formula	symmetry	functional	result
monoclinic SiH₃I	P2₁/c	r²SCAN+rVV10 shifted to the HSE06 gap	zero-frequency electronic refractive index 1.84; optical dielectric constant 3.39; optical constant n at 589 nm 1.89; Δn(λ → ∞) 0.168; birefringence at a wavelength of 589 nm 0.187; V-number 27
rhombohedral SnPbLi₂Br₆	R3	r²SCAN shifted to the HSE06 gap with spin–orbit coupling	zero-frequency electronic refractive index 2.15; optical dielectric constant 4.64; optical constant n at 589 nm 2.28; Δn(λ → ∞) 0.044; birefringence at a wavelength of 589 nm 0.057; V-number 12
monoclinic K₂P₂O₅F₂	C2/c	r²SCAN shifted to the HSE06 gap	zero-frequency electronic refractive index 1.47; optical dielectric constant 2.17; optical constant n at 589 nm 1.48; Δn(λ → ∞) 0.039; birefringence at a wavelength of 589 nm 0.040; V-number 89
monoclinic MnCoO₃	C2/m	r²SCAN+U shifted to the HSE06 gap	zero-frequency electronic refractive index 2.60; optical dielectric constant 6.74; optical constant n at 589 nm 3.09; Δn(λ → ∞) 0.150; birefringence at a wavelength of 589 nm 0.383; direct-transition absorption onset at α = 1 × 10⁴ cm⁻¹ 2.07 eV
monoclinic ordered Mg₀.₂₅Zn₀.₇₅S	Pm	r²SCAN shifted to the HSE06 gap	zero-frequency electronic refractive index 2.20; optical dielectric constant 4.83; optical constant n at 589 nm 2.28; Δn(λ → ∞) 0.012; birefringence at a wavelength of 589 nm 0.013; V-number 21
orthorhombic BeEuH₄	Pnma	r²SCAN shifted to the HSE06 gap	zero-frequency electronic refractive index 2.37; optical dielectric constant 5.60; optical constant n at 589 nm 3.17; Δn(λ → ∞) 0.081; birefringence at a wavelength of 589 nm 0.221; direct-transition absorption onset at α = 1 × 10⁴ cm⁻¹ 1.88 eV
monoclinic Ce₂NI₃	C2/m	r²SCAN+rVV10 shifted to the HSE06 gap	zero-frequency electronic refractive index 2.36; optical dielectric constant 5.57; optical constant n at 589 nm 2.08; Δn(λ → ∞) 0.283; birefringence at a wavelength of 589 nm 0.321; direct-transition absorption onset at α = 1 × 10⁴ cm⁻¹ 1.60 eV
orthorhombic SnPbIBr₃	Cmcm	r²SCAN shifted to the HSE06 gap with spin–orbit coupling	zero-frequency electronic refractive index 2.34; optical dielectric constant 5.47; optical constant n at 589 nm 2.60; Δn(λ → ∞) 0.081; birefringence at a wavelength of 589 nm 0.198; direct-transition absorption onset at α = 1 × 10⁴ cm⁻¹ 2.15 eV